Computed values

PBEsol predicts that the Fe$_{2}$O$_{7}$P$_{2}$ (010) surface (space group C2/m) (4.0 Å film) has a net spin moment of 0.73 Bohr magnetons per atom.
HSE06 gives the Ni$_{5}$Pt$_{4}$ (110) surface (space group C2/m) (10.0 Å film) a net spin moment of 0.79 Bohr magnetons per atom.
r2SCAN predicts that FRuSe (space group P3m1) has a net spin moment of 0.33 Bohr magnetons per atom.
r2SCAN predicts that K3LiAu8 (space group R3m) has a net spin moment of 0.00 Bohr magnetons per atom.
r2SCAN predicts that BBa$_{3}$N$_{3}$ (space group P4/mmm) has a net spin moment of 0.00 Bohr magnetons per atom.
r2SCAN+U predicts that NiV5(PO4)6 (space group P1) has a net spin moment of 0.03 Bohr magnetons per atom.
r2SCAN predicts that BaMg2NiGa (space group P4/mmm) has a net spin moment of 0.18 Bohr magnetons per atom.
BEEF-vdW gives CCd$_{2}$Ti$_{6}$ (space group Fm$\bar{3}$m) a net spin moment of 0.20 Bohr magnetons per atom.
r2SCAN+rVV10 predicts that CsEuS$_{4}$Si (space group P2$_{1}$2$_{1}$2$_{1}$) has a net spin moment of 0.86 Bohr magnetons per atom.
LDA predicts that Co$_{2}$GaSc$_{3}$ (space group P4/mmm) (-3.6% uniaxial strain along [001]) has a net spin moment of 0.09 Bohr magnetons per atom.
HSE12s gives NbNiSi$_{2}$ (space group P4/nmm) a net spin moment of 0.24 Bohr magnetons per atom.
r2SCAN gives F$_{2}$Ni$_{4}$O$_{8}$PV (space group P2$_{1}$/c) a net spin moment of 0.00 Bohr magnetons per atom.
r2SCAN predicts that Au$_{2}$MoNb$_{2}$Re (space group P4mm) has a net spin moment of 0.00 Bohr magnetons per atom.
r2SCAN+rVV10 gives GaAl3P4 (space group P-43m) a net spin moment of 0.00 Bohr magnetons per atom.
r2SCAN predicts that OTi$_{2}$ (space group Pbcn) has a net spin moment of 0.00 Bohr magnetons per atom.
r2SCAN gives BeNO$_{2}$P (space group Cc) a net spin moment of 0.00 Bohr magnetons per atom.